Simulation summary

## SrPbO2 (Pmmn)
r2SCAN+rVV10 results
conventional cell volume: 166.3 Å³
number of formula units Z: 2
volume per atom: 20.79 Å³

## Lu2HfRe5Al (C2)
DFT (r2SCAN) results
conventional cell volume: 633.2 Å³
number of formula units Z: 4
volume per atom: 17.59 Å³

## indium(III) antimonide-I
DFT (r2SCAN) results
conventional cell volume (8 atoms): 282.1 Å³

## Sr2Au2CoO2S2 (I4/mmm)
DFT (r2SCAN) results
conventional cell volume: 305.7 Å³
number of formula units Z: 2
volume per atom: 16.98 Å³

## TaHS2 (P-62c)
r2SCAN+rVV10 results
conventional cell volume (56 atoms): 882.6 Å³

## Ni6Pd2Sn3Sb (Pmm2)
MACE-MPA-0 (machine-learned potential) results
conventional cell volume: 199.1 Å³
number of formula units Z: 1
volume per atom: 16.59 Å³

## Mg2Ni2Ge (C2/c)
DFT (r2SCAN) results
conventional cell volume (20 atoms): 301.6 Å³

## Zr2P2TeSe (Imm2)
DFT (PBEsol) results
conventional cell volume: 237.4 Å³
number of atoms in the cell: 12

## Rb3La2BiSe6 (C2/m)
r2SCAN+rVV10 results
conventional cell volume (Z = 2): 791.0 Å³

## BaPd2Sn (C2/m)
hybrid DFT (HSE06) results
conventional cell volume (Z = 2): 208.1 Å³

## RbK2TaSe4 (I-42m)
r2SCAN+rVV10 results
conventional cell volume (Z = 2): 520.2 Å³

## Ho2CrO6 (I41/acd)
DFT (r2SCAN) results
conventional cell volume: 884.2 Å³
number of formula units Z: 8
volume per atom: 12.28 Å³

## Nb3Mo2Ru (P4/mmm)
PET-OMat-S (machine-learned potential) results
conventional cell volume (Z = 1): 100.1 Å³

## MnP-type NiSi (Pnma)
DFT (LDA) results
conventional cell volume (Z = 4): 92.26 Å³

## SrCeHg2 (P4/mmm)
PET-OMat-S (machine-learned potential) results
conventional cell volume: 120.9 Å³
number of atoms in the cell: 4

## cadmium hafnate (Pnma)
DFT (r2SCAN) results
conventional cell volume (Z = 4): 248.8 Å³
volume per atom: 12.44 Å³